Computed values

With r²SCAN, we obtain for CaBa in #227 a density of 2.83 g/cm³ and a states at Fermi level of 0.88 per eV per atom.

With r²SCAN, we obtain for lithium tetrafluoroborate in #33 a density of 2.45 g/cm³ and a cohesive energy of 5.06 eV/atom. In experiments on LiBF4 (P3121), the density is 1.967 g/cm³.

With r²SCAN, we obtain for Ag$_2$LiSe$_2$ in #164 a density of 6.05 g/cm³, an energy above competing phases of 94 meV/atom, a cohesive energy of 2.89 eV/atom and a states at Fermi level of 0.67 per eV per atom.

Calculations on Rb2AgAs in Cmcm with r2SCAN+rVV10 yield a density of 4.58 g/cm³, an energy above competing phases of -34 meV/atom and a cohesive energy of 2.44 eV/atom.

With r2SCAN+rVV10, we obtain for AuBa$_2$BO$_3$ in #164 a density of 6.14 g/cm³, an energy above competing phases of 81 meV/atom and a cohesive energy of 5.80 eV/atom.

Calculations on Cs2LiAlCl6 in P-3m1 with r2SCAN+rVV10 yield a density of 3.26 g/cm³ and a cohesive energy of 3.68 eV/atom.

Calculations on W in Im-3m (no spin) with r²SCAN yield a density of 19.19 g/cm³, a cohesive energy of 7.97 eV/atom and a states at Fermi level of 0.38 per eV per atom. In experiments on W (Im-3m), the cohesive energy is 859 kJ/mol, or 8.9 eV per atom (sublimation energy). In experiments on W (cubic, Im-3m), the density is 19.3 g/cm³.

With vdW-DF3-opt2, we obtain for antifluorite lithium sulfide a density of 1.68 g/cm³ and an energy above competing phases of -747 meV/atom. Experimentally, it has a density of 1.64 g/cm³.